Simulation summary

When the Mössbauer hyperfine parameters of 121Sb in tetragonal Sr₂Rh₄Bi₃Sb (strontium rhodium bismuth antimonide) [P4̄m2] is calculated with r²SCAN, the δIS (Sb, rel. to InSb) is 1.02 mm/s, the Sb quadrupole interaction eQV_zz is 6.45 mm/s, the EFG Vzz (Sb) is -14.7 ×10²¹ V/m² and the electric field gradient asymmetry η at the antimony nucleus is 0.00. When triclinic CuSnF₆ (copper tin fluoride) [P1̄] is calculated with r²SCAN, the nearest-neighbour Cu–F distance is 1.93 Å and the nearest-neighbour Sn–F distance is 1.94 Å.